First-principles data

Q: What does LDA give for orthorhombic ordered Si0.5Ge0.125Sn0.375 in Amm2?
A: The compression modulus is 69 GPa.

Q: What does EAM (force field) give for monoclinic Ni7PtAl4 in Pm (remark: doubtful: it relaxed to a cell whose proportions differ from the given one's by over 8%)?
A: The GH is 31.50 GPa, the Hill Young's modulus EH is 85.73 GPa, the highest phonon frequency at q = 0 for the cell used in the calculation is 322.6 cm^-1, the energy of mixing ΔE_mix (reference states: Ni2Al and Pt2Al, both in space group Pnma) is -15.28 meV per atom, the Poisson's ratio νH in the Hill approximation is 0.361 and the polycrystalline P-wave velocity is 4.340 km s⁻¹.

Task: estimate the the RPA on formation and cohesion (on r2SCAN's orbitals) result for hexagonal TcOs3 in P63/mmc.
Answer: RPA cohesive energy 8.32 eV atom⁻¹ and ΔEf^RPA -0.081 eV atom⁻¹

Q: What does r2SCAN give for monoclinic Nd5Tc2O12 in C2/m (remark: 4f levels left out)?
A: The ΔE_hull is 0.0 meV per atom, the theoretical density is 6.70 g cm⁻³ and the net magnetic moment excluding 4f moments is 0.00 μB per formula unit.

Q: What does r2SCAN give for tetragonal Zr4InBi2 in I-42d?
A: The worst-axis ρ0λ is 26.6 ×10⁻¹⁶ Ω m².

Q: What does r2SCAN+rVV10 give for monoclinic Sr2InBiAs in P21/m?
A: The formation energy from the elements is -1.0 eV atom⁻¹.

Task: estimate the rSCAN result for V2Sn in I4/mmm.
Answer: formation energy from the elements -0.1 eV atom⁻¹

Task: estimate the HSE06 result for orthorhombic Zr2Te in Cmcm (under biaxial strain of +1.5% in the (010) plane).
Answer: average DOS within approximately ±0.2 eV of the Fermi level 0.414 states/eV per atom, strain energy 5.822 meV per atom and avg. in-plane stress (+ = tension) 2.754 GPa

Q: What does r2SCAN give for Pr3Si2S8I in C2/c?
A: The square root of the a-axis mean-square displacement of Pr at 298 K is 0.096 angstrom, the rms displacement of Pr along the b axis at 298 K is 0.095 angstrom, the rms vibrational amplitude of praseodymium in the c direction at 298 K is 0.099 angstrom, the square root of the a-axis mean-square displacement of Si at 298 K is 0.093 angstrom, the rms displacement of Si along the b axis at 298 K is 0.091 angstrom and the rms vibrational amplitude of silicon in the c direction at 298 K is 0.083 angstrom.

Q: What does r2SCAN give for hexagonal CrNi7 in P-6m2?
A: The 400–700 nm absorption cross section per volume of a sphere in water in the small-particle limit is 15 μm²/μm³ and the 700–1350 nm absorption cross section per volume of a sphere in water in the small-particle limit is 3.2 μm²/μm³.

Q: What does r2SCAN+U give for monoclinic Cs2Mo3O(PO4)(P2O7)2 in P21/m?
A: The atomic volume is 15 Å3/atom.

Q: What does r2SCAN give for LuPtIn in P-62m?
A: The intraband plasma frequency Ωp is 4.2 eV, the rms electron speed at EF is 0.45 ×10⁶ m/s, the total density of states at EF (spin up + spin down) is 0.67 per eV per atom, the electron-phonon interaction constant λel-ph is 0.51, the electron–phonon transport coupling constant λtr is 0.53 and the phonon energy at which the cumulative transport electron-phonon coupling reaches half its total is 10 meV.

Q: What does r2SCAN give for orthorhombic BaAuSn4 in Cmcm?
A: The atomic volume is 29 Å3/atom.

Q: What does r2SCAN+rVV10 give for rhombohedral FrAmPo2 in R-3m?
A: The EFG tensor eigenvalue Vzz for Fr is -21.9 ×10²¹ V/m², the EFG asymmetry parameter η at the Fr site is 0.00, the EFG tensor eigenvalue Vzz for Po is 4.96 ×10²¹ V/m² and the EFG asymmetry parameter η at the Po site is 0.00.

Q: What does optB88-vdW give for a neutral Bi-on-Mg antisite (4-fold site) in Mg4PdBi in C2/c (24-atom cell)?
A: The average DOS within approximately ±0.4 eV of the Fermi level is 0.323 states/eV per atom.

Task: estimate the r2SCAN result for fergusonite lutetium orthoniobate.
Answer: softest optical mode frequency at q = 0 (negative if unstable) 113.5 cm^-1, directionally averaged lattice thermal conductivity κL at 300 K 4.908 W/(m K) and orientation-averaged phonon thermal conductivity at 300 K for isotopically pure material 4.910 W/(m K)

Task: estimate the r2SCAN+U result for monoclinic La2FePdO6 in C2/m.
Answer: bulk/shear modulus ratio 3.29, longitudinal speed of sound 5.67 km s⁻¹, transverse sound velocity 2.64 km s⁻¹, Debye sound velocity vD 2.97 km s⁻¹, ΘD 380 K and glass limit of κ_lat 1.1 W/(m K)

Task: estimate the r2SCAN result for the YAu–GaP(110) interface.
Answer: specific interface energy γi -0.33 J m-2

Task: estimate the r2SCAN+rVV10 result for monoclinic BaAg2Se2 in C2/c.
Answer: mean atoms-in-molecules (AIM) basin volume for Ag 23.2 Å³, mean atoms-in-molecules (AIM) basin volume for Ba 28.0 Å³ and mean atoms-in-molecules (AIM) basin volume for Se 32.8 Å³

Task: estimate the r2SCAN result for Mg2ZrIr3 in Cmmm.
Answer: formation energy from the elements -0.7 eV atom⁻¹

Q: What does MACE-MPA-0 (machine-learned potential) give for rhombohedral Li3AuS2 in R32 (remark: without LO-TO splitting)?
A: The maximum zone-center phonon frequency (no LO-TO splitting) is 520 cm^-1.

Q: What does r2SCAN give for orthorhombic BaRh2Cu3 in Cmcm?
A: The occupation n_5p per Ba atom is 6.0, the normalized first moment of the occupied Ba 5p projected density of states about EF is -13.51 eV, the occupation n_4d per Rh atom is 8.5, the normalized first moment of the occupied Rh 4d projected density of states about EF is -2.39 eV, the occupation n_3d per Cu atom is 9.8 and the normalized first moment of the occupied Cu 3d projected density of states about EF is -2.75 eV.

Q: What does r2SCAN+rVV10 give for a Ho(0001)/SrSe(100) stack?
A: The minimum interfacial distance is 3.08 angstrom and the interfacial dipole is 1.19 eV.

Q: What does r2SCAN give for tetragonal Ni5PdPt4 in P4/mmm?
A: The site-resolved magnetic moment (Pd) is 0.35 Bohr magnetons.